* Rb$_3$Ag$_3$P$_2$ (R-3m): r²SCAN unit cell volume (hexagonal axes, Z = 3) 690.2 Å³
* CsN$_3$ (P4/mmm): r²SCAN cell volume V (Z = 1) 91.19 Å³, volume per atom 22.80 Å³